Mg2GeO4 (magnesium orthogermanate) [Fd-3m], Al on the Ge site / r²SCAN with HSE06 band edges (remark: further charges may be stable) / unpaired electrons (charge 0): 1 / unpaired electrons (charge -1): 0.00
Pnma ZrPtGe(001) on Pmn21 Cu3PSe4(010) / r²SCAN+rVV10 (remark: this method failed a lab check: work of separation) / work of separation: 1.68 J/m²
Li2Si3O7 (lithium trisilicate) [Pbcm], under uniaxial strain of +0.8% in the [100] direction / DFT-HSE06 / computed smallest direct gap: 7.228 eV / energy relative to the unstrained cell: 0.215 meV/atom / uniaxial stress, positive in tension: 0.714 GPa
AgTlGeH6 [P312] / DFT-PBEsol / density of states within about 0.2 eV of the Fermi level: 0.110 states/eV per atom / elastic constant C11: 47.83 GPa / elastic constant C12: 43.08 GPa / elastic constant C13: 21.17 GPa / elastic constant C33: 21.18 GPa / elastic constant C44: 14.38 GPa
Al2C [P63/mmc] / DFT-HSE06 (remark: without LO-TO splitting) / highest zone-center phonon frequency: 695 cm-1
WTeSe/PtSe2 van der Waals heterostructure / r²SCAN+rVV10 with HSE06 band edges (remark: this method failed a lab check: barrier for holes) / hole barrier from the lower sheet into the upper: -0.412 eV
Pd2Pt2Cu3 [C2/m] / DFT-r2SCAN / interband ε2 (0.5 eV): 116 / interband ε2 (0.75 eV): 91 / interband ε2 (1 eV): 58 / interband ε2 (1.25 eV): 40 / interband ε2 (1.5 eV): 30 / interband ε2 (2 eV): 19
Sr7Al4Sn9 [Fmm2] / DFT-r2SCAN / states at Fermi level with spin-orbit coupling: 0.35 per eV per atom
Ni2FeTe2 [P21/m] / DFT-r2SCAN / mean Bader charge (Ni): 0.02 e / mean Bader charge (Fe): 0.46 e / mean Bader charge (Te): -0.25 e
K2Ba2O3 [C2/m] / r²SCAN+rVV10 shifted to the HSE06 gap / refractive index at long wavelengths: 1.82 / electronic permittivity: 3.33 / refractive index at 589 nm: 1.91 / birefringence at long wavelengths: 0.160 / birefringence at 589 nm: 0.217 / onset of direct absorption at 1 per μm: 2.71 eV
GaTeCl [Pnnm], Cr on the Ga site, optimal growth conditions for forming the defect / r²SCAN+rVV10 with HSE06 band edges / formation energy with Fermi level at valence band top (charge +1): 1.37 eV / formation energy with Fermi level at valence band top (charge 0): 1.61 eV / formation energy with Fermi level at valence band top (charge -1): 3.21 eV / formation energy with Fermi level at valence band top (charge -2): 5.99 eV / formation energy with Fermi level at valence band top (charge -3): 8.46 eV
Ba2CuAgN [P4/mmm] / DFT-PBEsol / formation energy: -0.3 eV/atom
W(PO4)F [C2/c] / r²SCAN+U / vibrational free energy (50 K): 86 meV/atom / vibrational free energy (100 K): 84 meV/atom / vibrational free energy (200 K): 75 meV/atom / vibrational free energy (298 K): 60 meV/atom / vibrational free energy (600 K): -20 meV/atom / vibrational free energy (1000 K): -177 meV/atom
Ba4As2ClBr [P2/m], fixed Sr4As2ClBr cell / DFT-r2SCAN (remark: without LO-TO splitting) / highest zone-center phonon frequency: 176 cm-1
Pd2Au4Bi3 [C2/m] / DFT-r2SCAN / resistivity times mean free path along worst axis: 15.7 ×10⁻¹⁶ Ω m²
MgZnTe2 [Pmn21], 300 K / r²SCAN+rVV10 / frequency below which heat is carried in 100 nm grains (50%): 47 cm-1 / frequency below which heat is carried in 100 nm grains (90%): 88 cm-1